{"compound": "TbErI6", "space_group": "C2", "method": "r²SCAN+rVV10", "first-neighbor distance r(Er–I) [Å]": 2.99, "first-neighbor distance r(Tb–I) [Å]": 3.03}
{"compound": "Mn-Ni-Ir compound MnNi2Ir", "space_group": "No. 123", "method": "r2SCAN meta-GGA", "first-neighbor distance r(Mn–Ir) [Å]": 2.57, "closest Ni–Ni contact distance [Å]": 2.57}
{"compound": "MnFe3Si4 (manganese iron silicide)", "space_group": "No. 146", "method": "r2SCAN meta-GGA", "first-neighbor distance r(Fe–Si) [Å]": 2.25, "first-neighbor distance r(Mn–Si) [Å]": 2.35}
{"compound": "type-I clathrate Ba4Au3Ge20", "method": "r2SCAN meta-GGA", "closest Ge–Ge contact distance [Å]": 2.51, "first-neighbor distance r(Au–Ge) [Å]": 2.53, "first-neighbor distance r(Ba–Ge) [Å]": 3.44}
{"compound": "La-Ni-Ga compound LaNiGa2", "space_group": "No. 65", "method": "r2SCAN meta-GGA", "first-neighbor distance r(Ni–Ga) [Å]": 2.43, "first-neighbor distance r(La–Ga) [Å]": 3.23}
{"compound": "Ni3Fe2V(PO4)6", "space_group": "No. 146", "method": "r²SCAN+U", "first-neighbor distance r(P–O) [Å]": 1.48, "first-neighbor distance r(V–O) [Å]": 1.77, "first-neighbor distance r(Ni–O) [Å]": 1.93, "first-neighbor distance r(Fe–O) [Å]": 2.03}
{"compound": "Li3PaU2Se6", "space_group": "C2/m", "method": "r2SCAN meta-GGA", "first-neighbor distance r(Li–Se) [Å]": 2.82, "first-neighbor distance r(Pa–Se) [Å]": 2.90, "first-neighbor distance r(U–Se) [Å]": 2.94}
{"compound": "Ca-Co-Sn compound CaCoSn2", "space_group": "No. 63", "method": "r2SCAN meta-GGA", "first-neighbor distance r(Co–Sn) [Å]": 2.66, "first-neighbor distance r(Ca–Co) [Å]": 3.03}
{"compound": "PbZrO3", "space_group": "P21/c", "method": "r2SCAN meta-GGA", "first-neighbor distance r(Zr–O) [Å]": 2.03, "first-neighbor distance r(Pb–O) [Å]": 2.24}
{"compound": "CuMnSnSe4 (copper manganese tin selenide)", "space_group": "No. 74", "method": "r2SCAN meta-GGA", "first-neighbor distance r(Cu–Se) [Å]": 2.39, "first-neighbor distance r(Mn–Se) [Å]": 2.60, "first-neighbor distance r(Sn–Se) [Å]": 2.69}
{"compound": "Ti2FeAs (titanium iron arsenide)", "space_group": "No. 11", "method": "r2SCAN meta-GGA", "first-neighbor distance r(Fe–As) [Å]": 2.42, "first-neighbor distance r(Ti–Fe) [Å]": 2.46}
{"compound": "Ba3NiNb2O9", "space_group": "P-3m1", "method": "r²SCAN+U", "first-neighbor distance r(Nb–O) [Å]": 1.93, "first-neighbor distance r(Ni–O) [Å]": 2.11, "first-neighbor distance r(Ba–O) [Å]": 2.87}
{"compound": "Ca-Ag-Ga compound Ca2AgGa7", "space_group": "No. 115", "method": "r2SCAN meta-GGA", "closest Ga–Ga contact distance [Å]": 2.46, "first-neighbor distance r(Ag–Ga) [Å]": 2.61, "first-neighbor distance r(Ca–Ga) [Å]": 3.24}
{"compound": "CuTeF6", "space_group": "P-1", "method": "r2SCAN meta-GGA", "first-neighbor distance r(Cu–F) [Å]": 1.94, "first-neighbor distance r(Te–F) [Å]": 2.03}
{"compound": "Pt-Au-In compound Pt12AuIn3", "space_group": "No. 123", "method": "r2SCAN meta-GGA", "first-neighbor distance r(Pt–In) [Å]": 2.82, "first-neighbor distance r(Pt–Au) [Å]": 2.83, "closest Pt–Pt contact distance [Å]": 2.83}
{"compound": "RbNaSrCl4 (rubidium sodium strontium chloride)", "space_group": "No. 11", "method": "r²SCAN+rVV10", "first-neighbor distance r(Na–Cl) [Å]": 2.58, "first-neighbor distance r(Sr–Cl) [Å]": 2.89, "first-neighbor distance r(Rb–Cl) [Å]": 3.16}
{"compound": "C24H32N6O2S4", "space_group": "No. 2", "method": "r²SCAN+rVV10", "first-neighbor distance r(H–N) [Å]": 1.04, "first-neighbor distance r(C–H) [Å]": 1.08, "first-neighbor distance r(C–O) [Å]": 1.24, "first-neighbor distance r(C–N) [Å]": 1.30, "closest C–C contact distance [Å]": 1.39, "first-neighbor distance r(C–S) [Å]": 1.66}
{"compound": "CaPtZn11", "space_group": "C2/m", "method": "r2SCAN meta-GGA", "closest Zn–Zn contact distance [Å]": 2.55, "first-neighbor distance r(Pt–Zn) [Å]": 2.57, "first-neighbor distance r(Ca–Zn) [Å]": 3.14}
{"compound": "Mg2Ag4Zn5", "space_group": "Fmmm", "method": "r2SCAN meta-GGA", "closest Zn–Zn contact distance [Å]": 2.50, "first-neighbor distance r(Ag–Zn) [Å]": 2.62, "first-neighbor distance r(Mg–Ag) [Å]": 2.91}
{"compound": "Ba-Zn-In compound Ba4Zn3In", "space_group": "No. 139", "method": "r2SCAN meta-GGA", "first-neighbor distance r(Ba–Zn) [Å]": 3.55, "first-neighbor distance r(Ba–In) [Å]": 3.61}
{"compound": "KBiSe2 (potassium bismuth selenide)", "space_group": "No. 166", "method": "r²SCAN+rVV10", "first-neighbor distance r(Bi–Se) [Å]": 2.96, "first-neighbor distance r(K–Se) [Å]": 3.28}
{"compound": "Tl2Sb2OF10", "space_group": "No. 13", "method": "r2SCAN meta-GGA", "first-neighbor distance r(Sb–F) [Å]": 1.91, "first-neighbor distance r(Sb–O) [Å]": 1.93, "first-neighbor distance r(Tl–F) [Å]": 2.68}
{"compound": "SrIn6", "space_group": "P4/nbm", "method": "r2SCAN meta-GGA", "closest In–In contact distance [Å]": 2.84, "first-neighbor distance r(Sr–In) [Å]": 3.53}
{"compound": "BaAgAmSe3", "space_group": "Cmcm", "method": "r²SCAN+rVV10", "first-neighbor distance r(Ag–Se) [Å]": 2.62, "first-neighbor distance r(Am–Se) [Å]": 2.92, "first-neighbor distance r(Ba–Se) [Å]": 3.23}
{"compound": "La8As3Te4Se", "space_group": "No. 166", "method": "r²SCAN+rVV10", "first-neighbor distance r(La–As) [Å]": 3.03, "first-neighbor distance r(La–Se) [Å]": 3.07, "first-neighbor distance r(La–Te) [Å]": 3.25}
{"compound": "BaB4Se7", "space_group": "No. 31", "method": "r2SCAN meta-GGA", "first-neighbor distance r(B–Se) [Å]": 2.03, "first-neighbor distance r(Ba–Se) [Å]": 3.37}
{"compound": "RbMgCl3·6H2O", "space_group": "No. 15", "method": "r2SCAN meta-GGA", "first-neighbor distance r(O–H) [Å]": 0.97, "first-neighbor distance r(Mg–O) [Å]": 2.05, "first-neighbor distance r(H–Cl) [Å]": 2.17, "first-neighbor distance r(Rb–Cl) [Å]": 3.31}
{"compound": "C13H8F2N4S", "space_group": "No. 15", "method": "r²SCAN+rVV10", "first-neighbor distance r(C–H) [Å]": 1.08, "closest N–N contact distance [Å]": 1.31, "first-neighbor distance r(C–F) [Å]": 1.34, "first-neighbor distance r(C–N) [Å]": 1.37, "closest C–C contact distance [Å]": 1.38, "first-neighbor distance r(C–S) [Å]": 1.69}
{"compound": "Y-Ir-Pd-In compound YIrPdIn", "space_group": "No. 216", "method": "r2SCAN meta-GGA", "first-neighbor distance r(Ir–In) [Å]": 2.90, "first-neighbor distance r(Y–Ir) [Å]": 2.90, "first-neighbor distance r(Y–Pd) [Å]": 2.90}
{"compound": "RbZnPuF6", "space_group": "Imma", "method": "r2SCAN meta-GGA", "first-neighbor distance r(Zn–F) [Å]": 2.01, "first-neighbor distance r(Pu–F) [Å]": 2.31, "first-neighbor distance r(Rb–F) [Å]": 2.97}
{"compound": "AcCuOS", "space_group": "P4/nmm", "method": "r2SCAN meta-GGA", "first-neighbor distance r(Cu–S) [Å]": 2.42, "first-neighbor distance r(Ac–O) [Å]": 2.44}
{"compound": "K3In2As3 (potassium indium arsenide)", "space_group": "No. 64", "method": "r²SCAN+rVV10", "first-neighbor distance r(In–As) [Å]": 2.65, "first-neighbor distance r(K–As) [Å]": 3.30}